When Gd2O2S (space group I4/mmm) is calculated with MACE-MPA-0+D3(BJ) (machine-learned potential), the cell volume (Z = 2) is 170.0 Å³.

When MgSn2F6 (space group Pmn2_1) is calculated with r2SCAN+rVV10, the cell volume is 265.1 Å³, the number of formula units Z is 2 and the volume per atom is 14.73 Å³.

When MgCdZn2S4 (space group P-42m) is calculated with mBEEF, the cell volume is 176.6 Å³ and the number of formula units Z is 1.

When Ba2SH2 (space group P-3m1) is calculated with r2SCAN+D3(BJ), the cell volume is 127.7 Å³, the number of formula units Z is 1 and the volume per atom is 25.54 Å³.

When DyZnSn (space group P6_3/mmc) is calculated with r2SCAN+rVV10, the cell volume (12 atoms) is 270.1 Å³.

When Hf3TiC3N (space group Amm2) is calculated with DFT (r2SCAN), the cell volume (Z = 2) is 187.1 Å³.

When HfPtCuSi2 (space group I-4m2) is calculated with rev-vdW-DF2, the cell volume is 151.6 Å³ and the number of atoms in the cell is 10.

We ran DFT (r2SCAN) on o-HfO2 (space group Pca2_1) and found that its cell volume is 131.7 Å³ and its number of atoms in the cell is 12.

We ran vdW-DF2 on WZn2Ga (space group P4/mmm) and found that its cell volume (4 atoms) is 64.34 Å³.

When NaRhS2 (space group P-3m1) is calculated with DFT (r2SCAN), the cell volume (Z = 1) is 71.12 Å³.

When LuZnSn (space group P6_3/mmc) is calculated with DFT (r2SCAN), the cell volume is 263.5 Å³ and the number of atoms in the cell is 12.

We ran r2SCAN+rVV10 on SmHgW2O8 (space group P-1) and found that its cell volume (24 atoms) is 377.0 Å³.